MnTaTe₄ [P2/m] by r2SCAN+SOC => orbital moments (spins along b, Ta) -0.038 μB
CoIr₃ [P4/mmm] by r2SCAN+SOC => orbital moments (spins along c, Co) 0.078 μB
CoFeN₂ [R3m] by r2SCAN+SOC => orbital moments (spins along b, Co) 0.061 μB
YCoGa [C2/m] by r2SCAN+SOC => orbital moments (spins along b, Co) 0.058 μB
Mo₄Co₃ [P6/mmm] by r2SCAN+SOC => orbital moments (spins along c, Co) 0.056 μB, orbital moments (spins along a, Co) 0.089 μB
TiCrGe [Pnma] by r2SCAN+SOC => orbital moments (spins along b, Ti) -0.005 μB, orbital moments (spins along c, Ti) -0.010 μB
V2FeRu [P4/mmm] by r2SCAN+SOC => orbital moments (spins along c, V) -0.006 μB, orbital moments (spins along c, Ru) 0.006 μB, orbital moments (spins along a, V) -0.009 μB, orbital moments (spins along a, Ru) 0.008 μB
Mn₃Ni₉Ga₃Al [Pm3̄m] by r2SCAN+SOC => orbital moments (spins along a, Mn) 0.011 μB
VFe₉Al₂ [P4/mmm] by r2SCAN+SOC => orbital moments (spins along c, V) -0.040 μB, orbital moments (spins along a, V) -0.041 μB
Fe8Co2Ga [C2/m] by r2SCAN+SOC => orbital moments (spins along b, Co) 0.069 μB
MgMnRh₄Ga₂ [P4/mmm] by r2SCAN+SOC => orbital moments (spins along b, Rh) -0.010 μB, orbital moments (spins along c, Rh) -0.004 μB
spinel CuCr₂Te₄ by r2SCAN+SOC => orbital moments (spins along a, Cu) 0.009 μB, orbital moments (spins along a, Cr) 0.009 μB, orbital moments (spins along a, Te) 0.005 μB
MgVCl4 [P2/m] by r2SCAN+SOC => orbital moments (spins along a, V) -0.022 μB
CrOF [Pmmn] by r2SCAN+SOC => orbital moments (spins along b, Cr) -0.025 μB, orbital moments (spins along a, Cr) -0.024 μB
Y2CoAl3 [R-3m] by r2SCAN+SOC => orbital moments (spins along a, Co) 0.074 μB
CrAu3 [P63/mmc] by r2SCAN+SOC => orbital moments (spins along c, Au) 0.011 μB, orbital moments (spins along a, Au) 0.011 μB
Sr₂YGaCr₂O₇ [Ima2] by r2SCAN+SOC => orbital moments (spins along a, Cr) -0.025 μB
V₂MnAl [Immm] by r2SCAN+SOC => orbital moments (spins along b, V) -0.025 μB, orbital moments (spins along a, V) -0.019 μB
ScV₂Pt₉ [P4/mmm] by r2SCAN+SOC => orbital moments (spins along c, V) 0.024 μB, orbital moments (spins along a, V) 0.015 μB
FeNi₂Cu [I4/mmm] by r2SCAN+SOC => orbital moments (spins along c, Ni) 0.036 μB, orbital moments (spins along c, Cu) 0.003 μB, orbital moments (spins along a, Ni) 0.034 μB, orbital moments (spins along a, Cu) 0.004 μB
Mn2CuGa4 [I4/mmm] by r2SCAN+SOC => orbital moments (spins along c, Cu) 0.003 μB, orbital moments (spins along a, Cu) 0.005 μB
full-Heusler Pd₂MnSb by r2SCAN+SOC => orbital moments (spins along a, Pd) 0.005 μB, orbital moments (spins along a, Mn) 0.008 μB
MnPd₂Ag [P4/mmm] by r2SCAN+SOC => orbital moments (spins along c, Pd) 0.009 μB, orbital moments (spins along c, Ag) 0.004 μB, orbital moments (spins along a, Pd) 0.007 μB, orbital moments (spins along a, Ag) 0.004 μB
Fe₄CoGe₂ [R3̄m] by r2SCAN+SOC => orbital moments (spins along c, Co) 0.045 μB, orbital moments (spins along a, Co) 0.052 μB
KNaMoBr6 [P-31c] by r2SCAN+SOC => orbital moments (spins along [1 −1 0], Mo) -0.140 μB
La₂Mg₄CoPd [Amm2] by r2SCAN+SOC => orbital moments (spins along c, Co) 0.069 μB, orbital moments (spins along c, Pd) 0.002 μB
TaCo₂Rh [P4/mmm] by r2SCAN+SOC => orbital moments (spins along c, Co) 0.055 μB, orbital moments (spins along a, Co) 0.058 μB, orbital moments (spins along a, Rh) -0.005 μB
VCrMnIr [F-43m] by r2SCAN+SOC => orbital moments (spins along a, V) 0.012 μB, orbital moments (spins along a, Cr) 0.023 μB, orbital moments (spins along a, Mn) 0.032 μB, orbital moments (spins along a, Ir) -0.029 μB
K₂MnCrCl₆ [I4/m] by r2SCAN+SOC => orbital moments (spins along c, Cr) -0.030 μB
Mn₆CoRu [Cmmm] by r2SCAN+SOC => orbital moments (spins along a, Co) 0.050 μB, orbital moments (spins along b, Co) 0.047 μB
K3Mg2VF9 [P-3m1] by r2SCAN+SOC => orbital moments (spins along c, V) -0.025 μB, orbital moments (spins along a, V) -0.025 μB
V₂CrRh [P4/mmm] by r2SCAN+SOC => orbital moments (spins along c, V) -0.016 μB, orbital moments (spins along c, Rh) -0.013 μB, orbital moments (spins along a, V) -0.017 μB, orbital moments (spins along a, Rh) -0.016 μB